Simulation summary

When alpha-dimagnesium tricarbide is calculated with diffusion Monte Carlo on cohesion (with LDA's fixed nodes), the DMC cohesive energy is 5.05 eV/atom.
When tetragonal AlFe2InRh2Ti2 (space group #115) is calculated with r2SCAN, the ω_p is 2.82 eV, the rms Fermi velocity ⟨v_F²⟩^(1/2) is 3.58 ×10⁵ m/s, the ρ_0 × λ is 24.1 ×10⁻¹⁶ Ω m², the minimum unscreened plasma frequency is 2.69 eV, the max. plasma freq. is 3.07 eV and the resistivity scaling figure of merit ρλ for the best axis is 21.3 ×10⁻¹⁶ Ω m².
We ran r2SCAN with HSE06 band edges on P vacancy in In2O(PO4) (space group P-1) and found that its emission bandwidth at room temperature for hole capture by a center of charge -3 is 0.48 eV.
When hexagonal La5Pb3Sb (space group #193) is calculated with r2SCAN, the ρλ along the worst axis is 193 ×10⁻¹⁶ Ω m².
When a-Hf-Mg-O (cation ratio Hf:Mg = 58:42) is calculated with r2SCAN+rVV10 (remark: a learned potential made the glass), the density is 7.50 g/cc.
We ran r2SCAN on tetragonal Ba2Co2LaO8Ta (space group #123) and found that its volume is 13.6 A^3/atom.
We ran r2SCAN on monoclinic Ba5Rh2 (space group #15) and found that its 5p-projected electron count per Ba site in the occupied bands is 6.0, its Ba 5p-band center vs. E_F (occupied states) is -14.02 eV, its 4d-projected electron count per Rh site in the occupied bands is 9.0 and its Rh 4d-band center vs. E_F (occupied states) is -1.60 eV.
We ran r2SCAN on Ti4MoAu3 (space group P4/mmm) and found that its density is 10.9 g/cc.
We ran HSE06 on tetragonal Bi3O6Y (space group #121) and found that its computed minimum direct band gap is 3.48 eV.
When tetragonal AlBeInSe4 (space group #82) is calculated with r2SCAN, the energy above hull (E_hull) is 4 meV/atom, the cohesive energy E_c is 3.72 eV/atom and the density is 4.60 g/cc.
When a (331) slab of zinc-blende cadmium(II) telluride (space group #216) is calculated with r2SCAN+rVV10 (remark: may be polar), the surface energy σ is 0.49 J/m^2.
We ran r2SCAN on monoclinic AgHfO5P (space group #15) and found that its mean phonon frequency ⟨ω⟩ for Ag atoms is 79 1/cm, its mean phonon frequency ⟨ω⟩ for Hf atoms is 151 1/cm, its mean phonon frequency ⟨ω⟩ for P atoms is 639 1/cm and its mean phonon frequency ⟨ω⟩ for O atoms is 485 1/cm.
We ran r2SCAN on TiW3Re2 (space group P-3m1) and found that its second-highest principal plasma energy divided by the highest is 0.95, its solar absorptivity of a planar surface is 38 %, its luminous transmittance in daylight (10 nm film) is 18 %, its quasi-static Q_LSPR (−ε_1/ε_2) at 633 nm is 0.00, its power reflection coefficient at 633 nm is 54 % and its reflectance contrast between polarisations at 633 nm is 3 points.
We ran HSE06 on rhombohedral AuO2Sb (space group #166) (-2% biaxial strain in the (0001) plane) and found that its computed band-gap energy is 0.80 eV.
We ran r2SCAN on Te substituting for As in Ga4P3As (space group P2221) (1 in 4) and found that its unit-cell edge length a is 5.571 Å, its lattice parameter b is 10.99 Å, its c-axis lattice parameter is 5.566 Å, its average distance from the dopant site to its 4 nearest neighbors is 2.655 Å and its relative change in mean atomic volume is 2.179 %.
When orthorhombic Au2BaMg10 (space group #69) is calculated with r2SCAN, the ε_2 at 0.5 eV excluding the intraband (Drude) term is 145, the ε_2 at 0.75 eV excluding the intraband (Drude) term is 72, the ε_2 at 1 eV excluding the intraband (Drude) term is 39, the ε_2 at 1.25 eV excluding the intraband (Drude) term is 35, the ε_2 at 1.5 eV excluding the intraband (Drude) term is 27 and the ε_2 at 2 eV excluding the intraband (Drude) term is 14.